Simulation summary

Calculations on Cl6MnSi (space group No. 146) with rev-vdW-DF2 yield a volume of the unit cell (hexagonal axes, 24 atoms) of 545.8 Å³.
Calculations on TiY5Zn6 (space group No. 71) with r2SCAN meta-GGA yield a unit cell volume (24 atoms) of 507.8 Å³.
With r2SCAN meta-GGA, we obtain for CuGeRh2 (space group No. 225) a cell volume (16 atoms) of 208.8 Å³.
Calculations on Ta5NbW4 (space group P4/mmm) with r2SCAN meta-GGA yield a unit cell volume of 170.4 Å³ and a number of atoms in the cell of 10.
Calculations on Br6Cs2NaV (space group No. 225) with r2SCAN+rVV10 yield a unit cell volume (40 atoms) of 1265 Å³.
With DFT (PBEsol), we obtain for CdMnTe2 (space group No. 47) a volume of the unit cell of 100.7 Å³ and a number of formula units Z of 1.
With r2SCAN meta-GGA, we obtain for zinc selenide a unit cell volume (Z = 4) of 181.8 Å³ and a volume per atom of 22.72 Å³.
Calculations on GeLa2Pd2 (space group No. 127) with MACE-MPA-0 (machine-learned potential) yield a volume of the unit cell of 241.4 Å³, a number of formula units Z of 2 and a volume per atom of 24.14 Å³.
Calculations on RbSb (space group No. 19) with PBE0 yield a unit cell volume (16 atoms) of 698.9 Å³.
Calculations on Bi2O3Sb2 (space group No. 166) with r2SCAN+D3(BJ) yield a conventional cell volume (hexagonal axes) of 435.4 Å³ and a number of atoms in the cell of 21.
With optB88-vdW, we obtain for Cd2Cs2SSe2 (space group No. 12) a conventional cell volume (Z = 2) of 472.2 Å³.
With r2SCAN meta-GGA, we obtain for hexagonal beryllium nitride a cell volume (Z = 2) of 67.77 Å³.